Pb2Sb2Te5(0001) in P-3m1 by r2SCAN+rVV10 -> surface ionization potential (IP) 5.35 eV
barium hydroxybromide (Ba(OH)Br) in Pnma, (1 0 1)-oriented surface, Br termination above H, from the bulk band edges by r2SCAN meta-GGA -> surface ionization potential (IP) 6.34 eV
Na3Fe(CO3)(PO4) in P21/m, (001) surface, ending in NaO over C and O, from the bulk band edges by HSE06 hybrid DFT -> surface ionization potential (IP) 3.57 eV
BeMgSe2(1 0 2) in I-42d, Se termination above Mg2Be2Se2, from the bulk band edges by HSE06 hybrid DFT -> surface ionization potential (IP) 6.60 eV
Ba3In2O6 in I4/mmm, (103) surface, ending in Ba over 2 O, from the bulk band edges by r2SCAN meta-GGA -> surface ionization potential (IP) 3.38 eV
BaFe2O12Se4(0 0 1) in P2/c, O (out of SeO) termination above a half layer of Ba, Se (out of SeO) and O, from the bulk band edges by r2SCAN+U -> surface ionization potential (IP) 6.62 eV
SnCdSe2, sheet by HSE06@PBE (remark: doubtful) -> ionization potential (IP) 5.54 eV
Sr2Cu2CoO2S2 in I4/mmm, (101) surface, ending in half a plane of Sr over Cu, from the bulk band edges by r2SCAN meta-GGA -> surface ionization potential (IP) 3.59 eV
MnO4Ti2(1 1 0) in I41/a, a half layer of Mn termination above O, from the bulk band edges by r2SCAN+U -> surface ionization potential (IP) 3.93 eV
perovskite CrEuO3(0 0 1), 8.0 Å film by HSE06 hybrid DFT (remark: not the ground state; doubtful: a label or description may not fit the structure that was computed) -> surface ionization potential (IP) 5.64 eV
CaO8Zn7(11-20) in P3m1, a half layer of Zn4O2 termination above O, from the bulk band edges by HSE06 hybrid DFT -> surface ionization potential (IP) 6.41 eV
BaVSn2F8 in P-1, (010) surface, 11.0 Å film by HISS -> surface ionization potential (IP) 5.07 eV